ZnHfS3 (P3m1) by HSE06 -> computed min. direct gap 1.44 eV
zinc-blende GaP (F-43m) by evGW0 -> computed bandgap 2.47 eV; vs experimental value: band gap 2.25 eV (zincblende, 300 K)